When TaMg2Se3 (P-3m1) is calculated with DFT-PBEsol, the elastic constant C33 is 129.1 GPa, the elastic constant C44 is 56.37 GPa, the Hill-averaged Poisson ratio is 0.276, the longitudinal wave velocity of the polycrystalline aggregate is 4.568 km/s, the isotropic aggregate VS is 2.543 km/s and the Debye temperature ΘD from the average sound velocity is 315.7 K.
When Cu4LaBa2O8 (Cmmm) is calculated with DFT-r2SCAN, the mean Bader effective charge QB of Ba is 1.57 e, the mean Bader effective charge QB of La is 2.11 e, the mean Bader effective charge QB of Cu is 1.10 e and the mean Bader effective charge QB of O is -1.21 e.
We ran r2SCAN+U+rVV10 on NiTlSbCl6 (P312) and found that its mh (∥ ab) is 2.5 m_e and its hole effective mass along [001] is 2.1 m_e.
When a-Zr–La–O–N (26.1 at.% Zr, 11.2 at.% La, 50.2 at.% O and 12.5 at.% N) is calculated with r2SCAN+rVV10 (remark: a learned potential made the glass), the harmonic phonon specific heat at 100 K is 0.171 J/(g K), the harmonic phonon specific heat at 150 K is 0.257 J/(g K), the harmonic phonon specific heat at 200 K is 0.321 J/(g K), the harmonic phonon specific heat at 250 K is 0.367 J/(g K), the harmonic phonon specific heat at 300 K is 0.399 J/(g K) and the harmonic phonon specific heat at 400 K is 0.439 J/(g K).
When AlFe2Ge (Fm-3m) is calculated with DFT-r2SCAN, the ratio of absorption cross-section to particle volume for a small sphere suspended in water at wavelengths of 400 to 700 nm is 17 μm²/μm³ and the ratio of absorption cross-section to particle volume for a small sphere suspended in water at wavelengths of 700 to 1350 nm is 7.9 μm²/μm³.
Experimentally, Na3CoN6O12 (phase not stated) has a refractive index of 1.787. We ran r2SCAN+U shifted to the HSE06 gap on Na3CoN6O12 (R-3) and found that its long-wavelength refractive index is 1.81, its optical permittivity ε_opt is 3.28, its refractive index at a wavelength of 589 nm is 1.88, its birefringence in the long-wavelength limit is 0.261, its birefringence at 589 nm is 0.281 and its νd is 16.
We ran r2SCAN+U on U3Rb3Ge2O13 (P-62c) and found that its density ρ is 6.19 g/cm³ and its energy above the convex hull of competing phases is -16 meV atom⁻¹.
When SnZnTi2 (I4/mmm) is calculated with DFT-r2SCAN, the magnitude of CQ(Zn) is 19.3 MHz, the highest pure quadrupole resonance frequency of zinc is 5.80 MHz, the tin electric field gradient (Vzz) is -12.7 ×10²¹ V/m² and the Sn-site field-gradient asymmetry parameter is 0.00.
We ran DFT-PBEsol on Ga3ScZn2O8 (R-3m) and found that its static dielectric constant is 12.8.
When Fe2CaB6 (Immm) is calculated with DFT-r2SCAN, the mean Bader effective charge QB of Ca is 1.37 e, the mean Bader effective charge QB of Fe is 0.53 e and the mean Bader effective charge QB of B is -0.40 e.
When the (001) surface plane of Er2LaSi4 (Immm) is calculated with DFT-r2SCAN, the E_surf is 1.16 J/m².
When RbTe (Pbam) is calculated with MACE-MPA-0+D3(BJ) (machine-learned potential), the volume per atom is 39.4 Å³ per atom.
When CoRu6Si7 (P4/mmm) is calculated with DFT-HSE06, the ΔHf is -0.73 eV per atom.
When Cu2MgSiSe3S (Pmn21) is calculated with r2SCAN+rVV10, the density ρ is 4.47 g/cm³, the energy above the convex hull of competing phases is 22 meV atom⁻¹ and the crystal binding energy relative to isolated atoms is 3.94 eV per atom.
When Ba2BiSbO6 (R-3) is calculated with DFT-r2SCAN, the barium electric field gradient (Vzz) is 3.38 ×10²¹ V/m², the Ba-site field-gradient asymmetry parameter is 0.00, the magnitude of CQ(Ba) is 19.3 MHz, the highest pure quadrupole resonance frequency of barium is 9.65 MHz, the bismuth electric field gradient (Vzz) is 0.35 ×10²¹ V/m² and the Bi-site field-gradient asymmetry parameter is 0.00.
When ZrSnS3Se (Cm) is calculated with MACE-MPA-0 (machine-learned potential) (remark: doubtful: it includes the strain energy of another functional's geometry), the ΔHf is -0.89 eV per atom.